Within PBEsol, trigonal CdZnTe2 [No. 156] is found to have a cell volume V (4 atoms) of 124.2 Å³. trigonal MgCd2Te3 [No. 164] was studied in LDA, where its unit cell volume equals 154.1 Å³ and its number of formula units Z equals 1. Within r2SCAN+U, tetragonal Ba2VO4 [No. 139] is found to have a conventional cell volume (14 atoms) of 212.1 Å³ and a volume per atom of 15.15 Å³. Within PET-OMAD-S (machine-learned potential), orthorhombic Nb2AsP [No. 44] is found to have a unit cell volume of 131.1 Å³ and a number of atoms in the cell of 8. Within PBEsol, trigonal CdZn4S5 [No. 156] is found to have a volume of the conventional unit cell of 405.6 Å³ and a number of formula units Z of 2. rhombohedral SnGe11Si2 [No. 160] was studied in PET-OMat-S (machine-learned potential), where its volume of the conventional unit cell (hexagonal axes, Z = 3) equals 1016 Å³. AsGaSe2Te [R3m] was studied in r2SCAN+rVV10, where its unit cell volume (hexagonal axes, 15 atoms) equals 366.6 Å³. Within PBEsol, Sc3TlIn2Te6 [C2/m] is found to have a volume of the unit cell of 704.9 Å³ and a number of atoms in the cell of 24. Within r²SCAN, hexagonal UBe16C9 [No. 194] is found to have a unit cell volume (52 atoms) of 382.7 Å³ and a volume per atom of 7.360 Å³. Within PBEsol, BaNi2P4 [Cccm] is found to have a volume of the conventional unit cell (Z = 8) of 955.9 Å³. Within PBEsol, orthorhombic SrHgGeSe4 [No. 40] is found to have a volume of the conventional unit cell of 768.5 Å³, a number of atoms in the cell of 28 and a volume per atom of 27.45 Å³. Within OFR2, double perovskite Cs2AgInF6 [No. 225] is found to have a unit-cell volume (40 atoms) of 727.6 Å³. Within r²SCAN, tetragonal Ba2AgPO6 [No. 87] is found to have a cell volume of 260.3 Å³, a number of atoms in the cell of 20 and a volume per atom of 13.01 Å³. Within AM05, orthorhombic Eu3In2P4 [No. 58] is found to have a volume of the conventional unit cell of 427.3 Å³, a number of atoms in the cell of 18 and a volume per atom of 23.74 Å³. Within PBEsol, rhombohedral Pt2Ge3Se5 [No. 166] is found to have a cell volume V (hexagonal axes) of 583.2 Å³ and a number of formula units Z of 3. Within r2SCAN+U, trigonal LiRaFeF6 [No. 149] is found to have a unit cell volume (Z = 1) of 138.5 Å³ and a volume per atom of 15.39 Å³.